Formula  Symmetry  Method  Result
HgGaCl  P3m1  r²SCAN+rVV10  cell volume V 80.10 Å³; number of atoms in the cell 3
LiOH  R3m  SevenNet-l3i5 (machine-learned potential)  unit cell volume (hexagonal axes, 9 atoms) 73.77 Å³
KScAlTaO6  P4mm  MACE-MPA-0 (machine-learned potential)  volume of the conventional unit cell (10 atoms) 118.8 Å³
Ta2VFe3  P63/mmc  PBEsol  unit cell volume (12 atoms) 155.1 Å³
Ni3Bi  Fmmm  r2SCAN  conventional cell volume 216.8 Å³; number of atoms in the cell 16; volume per atom 13.55 Å³
LaPt2Ga  P63/mmc  PBEsol  cell volume 160.5 Å³; number of atoms in the cell 8
BaBi2Sc2Se7  R32  HSE06  unit cell volume (hexagonal axes, Z = 3) 1506 Å³
Sr3(PO4)2  Cmce  r2SCAN  volume of the unit cell 1546 Å³; number of formula units Z 8
Ba2Te7O16  C2  PBE0  unit cell volume 905.0 Å³; number of formula units Z 2; volume per atom 18.10 Å³
zinc-blende MgSe  -  r2SCAN  unit cell volume (8 atoms) 209.5 Å³
SrAuAs  P-6m2  r2SCAN  conventional cell volume (Z = 1) 75.02 Å³
Sr2LaNbO6  P4/mmm  MACE-MPA-0 (machine-learned potential)  unit cell volume (10 atoms) 165.3 Å³; volume per atom 16.53 Å³
Sc2AlN3  C2/m  r²SCAN+D3(BJ)-ATM  volume of the conventional unit cell 248.1 Å³; number of formula units Z 4
CsBaVSe4  P21/m  PBE  unit-cell volume 500.9 Å³; number of formula units Z 2
Na4AgCl5  R-3m  SevenNet-l3i5 (machine-learned potential)  unit cell volume (hexagonal axes, Z = 3) 688.0 Å³
In5Te6  C2/m  HSE06  unit-cell volume 680.4 Å³; number of formula units Z 2
ZrSn2  Fddd  PET-OMAD-S (machine-learned potential)  conventional cell volume (24 atoms) 530.5 Å³
HfZrNbN3  P-3m1  PET-OMat-S (machine-learned potential)  volume of the conventional unit cell (Z = 2) 139.3 Å³; volume per atom 11.60 Å³
bcc W  -  PBEsol  cell volume V (2 atoms) 31.41 Å³
AgPdIn2Bi2  F222  MS0  unit cell volume 549.2 Å³; number of formula units Z 4; volume per atom 22.88 Å³
Pb2Ge2Se3Te3  Cm  rVV10  volume of the unit cell 592.4 Å³; number of formula units Z 2
NbWMoSi6  Fmm2  PBEsol  unit-cell volume 492.9 Å³; number of atoms in the cell 36
KCdI3  Pm-3m  r2SCAN  cell volume V (Z = 1) 209.7 Å³
Ba2(O2)F2  C2/m  BEEF-vdW  volume of the conventional unit cell (Z = 4) 456.5 Å³; volume per atom 19.02 Å³